{"compound": "cubic YPd6Sn(110)", "space_group": "#225", "method": "r²SCAN", "specific surface energy [J/m²]": 1.51}
{"compound": "rhombohedral Ba2CoB6O12(01-15)", "space_group": "#148", "system": "outermost layer O, subsurface O and O", "method": "r2SCAN+U", "specific surface energy [J/m²]": 0.43}
{"compound": "rhombohedral Na4Cl(01-12)", "space_group": "#166", "method": "r²SCAN", "specific surface energy [J/m²]": 0.22}
{"compound": "tetragonal Ga4SnSb2Se(211)", "space_group": "#121", "method": "r2SCAN+rVV10", "specific surface energy [J/m²]": 0.67}
{"compound": "Ni3RuSi2", "space_group": "Pmc21", "system": "(102) surface, no spin", "method": "r²SCAN", "specific surface energy [J/m²]": 2.07}
{"compound": "cubic TiCoNiZn(110)", "space_group": "#216", "system": "10.2 Å film", "method": "SevenNet-l3i5 (machine-learned potential)", "specific surface energy [J/m²]": 1.49}
{"compound": "rhombohedral Bi3Cu2Sb3O14(0001)", "space_group": "#166", "method": "r²SCAN", "specific surface energy [J/m²]": 0.97}
{"compound": "Co2Al3", "space_group": "R-3m", "system": "(10-11) surface, 4.7 Å film", "method": "r2SCAN+rVV10", "remark": "doubtful: it includes the strain energy of another functional's geometry", "specific surface energy [J/m²]": 1.70}
{"compound": "GaAl2As3", "space_group": "P63mc", "system": "(10-10) surface, 6.9 Å film", "method": "GGA-PBEsol", "specific surface energy [J/m²]": 0.66}
{"compound": "PdPbF6", "space_group": "R-3m", "system": "(11-20) surface, 3.7 Å film", "method": "r²SCAN", "specific surface energy [J/m²]": 0.24}
{"compound": "BaSb2B4O12", "space_group": "C2/c", "system": "(001) surface, ending in half a plane of Sb over O", "method": "r²SCAN", "specific surface energy [J/m²]": 1.33}
{"compound": "hexagonal HfPdAs(0001)", "space_group": "#189", "method": "r²SCAN", "specific surface energy [J/m²]": 0.97}
{"compound": "orthorhombic SrMg2O3(100)", "space_group": "#71", "system": "10.0 Å film", "method": "rigid-ion Morse (force field)", "specific surface energy [J/m²]": 1.31}
{"compound": "tetragonal BaAg6Sn2(113)", "space_group": "#123", "method": "r2SCAN+rVV10", "specific surface energy [J/m²]": 0.95}
{"compound": "tetragonal Nb4WSi3(100)", "space_group": "#140", "system": "9.9 Å film", "method": "MACE-MPA-0 (machine-learned potential)", "specific surface energy [J/m²]": 2.40}
{"compound": "rhombohedral RbYbS2(10-14)", "space_group": "#166", "system": "outermost layer S, subsurface RbYb", "method": "r2SCAN+rVV10", "specific surface energy [J/m²]": 0.50}
{"compound": "monoclinic As2S5(100)", "space_group": "#14", "method": "r2SCAN+rVV10", "specific surface energy [J/m²]": 0.15}
{"compound": "trigonal Sn2SbTe3(10-11)", "space_group": "#164", "method": "r²SCAN", "remark": "perhaps lowered by a distortion", "specific surface energy [J/m²]": 0.28}
{"compound": "rhombohedral Bi3Cd5O12(0001)", "space_group": "#148", "method": "r²SCAN", "specific surface energy [J/m²]": 0.52}
{"compound": "orthorhombic NbRh(100)", "space_group": "#51", "system": "outermost layer NbRh, subsurface NbRh", "method": "r²SCAN", "specific surface energy [J/m²]": 2.24}
{"compound": "rhombohedral MoB3(0001)", "space_group": "#166", "system": "outermost layer half a plane of Mo, subsurface 3 B", "method": "r²SCAN", "specific surface energy [J/m²]": 3.42}
{"compound": "tetragonal MgGa2GeN4(102)", "space_group": "#121", "method": "r2SCAN+rVV10", "specific surface energy [J/m²]": 2.23}
{"compound": "hexagonal Pd2AsTe(11-20)", "space_group": "#187", "system": "9.9 Å film", "method": "GGA-PBEsol", "specific surface energy [J/m²]": 0.69}
{"compound": "tetragonal V5Ge2B(321)", "space_group": "#140", "method": "r²SCAN", "specific surface energy [J/m²]": 2.40}